First-principles data

CoScB$_2$ [No. 63]
functional: GGA-PBEsol
unit cell volume (16 atoms): 157.6 Å³

CuPbAsS$_3$ [No. 31]
functional: r²SCAN+rVV10
unit-cell volume: 537.1 Å³
number of formula units Z: 4

CClN [No. 107]
functional: DFT-LDA
conventional cell volume (Z = 2): 122.7 Å³

Sc$_3$PS$_3$ [No. 47]
functional: r²SCAN+rVV10
cell volume: 141.9 Å³
number of atoms in the cell: 7

Mn$_2$N (dimanganese nitride) [No. 162]
functional: r²SCAN+rVV10
volume of the unit cell: 88.90 Å³
number of formula units Z: 3

AgCu2In [F-43m]
functional: optB88-vdW
volume of the conventional unit cell: 258.3 Å³
number of formula units Z: 4
volume per atom: 16.14 Å³

Ni$_2$Au$_7$ [No. 162]
functional: GGA-PBEsol
volume of the unit cell (9 atoms): 141.0 Å³

CaP$_4$ [No. 92]
functional: r²SCAN+rVV10
unit cell volume: 457.6 Å³
number of formula units Z: 4

ZnCsSb [No. 139]
functional: r²SCAN+rVV10
cell volume (24 atoms): 1243 Å³

Li4NCl [R-3m]
functional: GGA-PBEsol
cell volume (hexagonal axes, Z = 3): 221.8 Å³

ScYSeS [No. 8]
functional: HSE
unit cell volume (24 atoms): 497.0 Å³
volume per atom: 20.71 Å³

VRe2C2 [Cmcm]
functional: r²SCAN
volume of the unit cell (20 atoms): 212.6 Å³
volume per atom: 10.63 Å³

PdRh [No. 164]
functional: r²SCAN
volume of the conventional unit cell: 57.48 Å³
number of formula units Z: 2

Fe2Co4AlZn [P4/nmm]
functional: r²SCAN
volume of the unit cell (16 atoms): 181.5 Å³

FeNaCs$_2$F$_6$ [No. 225]
functional: r²SCAN+U
cell volume: 663.2 Å³
number of atoms in the cell: 40

Co2Pt4Ni3 [C2/m]
functional: r²SCAN
unit-cell volume (Z = 2): 235.3 Å³